Computed values

Na₂Li₂ZrS₂O₂ (space group C2/m, no. 12) was studied in HSE06, where its volume of the conventional unit cell (18 atoms) equals 270.4 Å³. NaBiZr₂O₆ (space group R3, no. 146) was studied in PBEsol, where its volume of the unit cell (hexagonal axes) equals 405.0 Å³, its number of atoms in the cell equals 30 and its volume per atom equals 13.50 Å³. Within MACE-MPA-0 (machine-learned potential), Ag₅CuGe₂ (space group Pmm2, no. 25) is found to have a cell volume V of 137.2 Å³ and a number of formula units Z of 1. Within PBE+D3(BJ), ScSbSe₂Te (space group R3m, no. 160) is found to have a cell volume V (hexagonal axes) of 393.3 Å³ and a number of formula units Z of 3. Within r2SCAN, Ga₃Y₄BN₈ (space group P3m1, no. 156) is found to have a unit cell volume of 228.0 Å³ and a number of atoms in the cell of 16. Ag₄GeS₄ (space group P4̄2₁c, no. 114) was studied in PBE, where its unit cell volume (18 atoms) equals 363.8 Å³ and its volume per atom equals 20.21 Å³. La₂MnCoSi₆ (space group Amm2, no. 38) was studied in MACE-MPA-0 (machine-learned potential), where its conventional cell volume equals 346.3 Å³ and its number of atoms in the cell equals 20. Within r2SCAN, Mo₂IrCo₂Pt₃ (space group Pmm2, no. 25) is found to have a volume of the conventional unit cell (8 atoms) of 114.0 Å³ and a volume per atom of 14.25 Å³.